WMoAl2N4 (P3m1); PBEsol+DMFT; γel: 3.552 mJ/(mol K²)
La2HfRuAs2O2 (P-4m2); PBEsol+DMFT; γel: 7.160 mJ/(mol K²)